Computed values

Cu4Ti3Si6 in #139; r2SCAN; energy above hull 11 meV/atom; cohesive energy 4.83 eV/atom; states at Fermi level 0.27 per eV per atom; unenhanced Sommerfeld coefficient 8.2 mJ/(mol K²); density 5.38 g/cm³
MnZr3Sc3Te2 in #189; r2SCAN; energy above hull 81 meV/atom; cohesive energy 4.66 eV/atom; states at Fermi level 0.64 per eV per atom; unenhanced Sommerfeld coefficient 13.50 mJ/(mol K²); density 6.12 g/cm³; formation energy with spin-orbit coupling -0.552 eV/atom
antiperovskite PdNi3N; r2SCAN; energy above hull 0.0 meV/atom; cohesive energy 4.58 eV/atom; states at Fermi level 1.20 per eV per atom; unenhanced Sommerfeld coefficient 14.10 mJ/(mol K²); density 9.22 g/cm³
Zn5Ag7Mg in #44; r2SCAN; energy above hull 27 meV/atom; cohesive energy 2.29 eV/atom; states at Fermi level 0.29 per eV per atom; unenhanced Sommerfeld coefficient 9.0 mJ/(mol K²); density 8.53 g/cm³
AlTi2N in #160; r2SCAN; energy above hull 25 meV/atom; cohesive energy 5.70 eV/atom; states at Fermi level 0.43 per eV per atom; unenhanced Sommerfeld coefficient 4.04 mJ/(mol K²); density 4.34 g/cm³ [expt.: AlTi2N (MAX phase, P63/mmc): Sommerfeld coefficient 5.92 mJ/(mol K²) (low-temperature heat capacity); AlTi2N (hexagonal H phase, P63/mmc): density 4.3 g/cm³ (calculated from lattice parameters)]
AuSn3As in C2/m; r2SCAN+rVV10; energy above hull 66 meV/atom; cohesive energy 3.49 eV/atom; states at Fermi level 0.37 per eV per atom; unenhanced Sommerfeld coefficient 4.40 mJ/(mol K²); density 7.53 g/cm³; formation energy with spin-orbit coupling -0.048 eV/atom
Au2EuGe2 in #139; r2SCAN; energy above hull 0.0 meV/atom; cohesive energy 3.90 eV/atom; states at Fermi level 0.44 per eV per atom; unenhanced Sommerfeld coefficient 5.20 mJ/(mol K²); density 11.02 g/cm³; formation energy with spin-orbit coupling -0.549 eV/atom
La2AsN in #129; r2SCAN; energy above hull 75 meV/atom; cohesive energy 5.49 eV/atom; states at Fermi level 0.04 per eV per atom; unenhanced Sommerfeld coefficient 0.40 mJ/(mol K²); density 6.08 g/cm³